Calculated properties

## Zn₂CdHg₃S₃Te₃ (Cm)
Stillinger-Weber (force field) results
unit cell volume: 658.4 Å³
number of atoms in the cell: 24
volume per atom: 27.43 Å³

## Cu₃Co₂PtNi₂ (Fmmm)
EAM (force field) results
unit cell volume: 365.4 Å³
number of formula units Z: 4

## HgIn (R3̄m)
r2SCAN+SOC results
unit cell volume (hexagonal axes): 151.4 Å³
number of atoms in the cell: 6

## Sc₃AlGa₄S₁₂ (R3)
PET-OMat-S (machine-learned potential) results
unit cell volume (hexagonal axes, Z = 3): 1188 Å³

## PtNi₂Sn₄ (R3̄m)
DFT-r2SCAN results
unit cell volume (hexagonal axes, Z = 3): 401.3 Å³
volume per atom: 19.11 Å³

## Ag5PO4Te (P4/nmm)
DFT-r2SCAN results
unit cell volume: 360.2 Å³
number of atoms in the cell: 22

## BaBAsO₅ (P3₁21)
DFT-r2SCAN results
unit cell volume (Z = 3): 330.7 Å³
volume per atom: 13.78 Å³

## BaAc₅Se₈ (I4̄)
r2SCAN+rVV10 results
unit cell volume (28 atoms): 830.5 Å³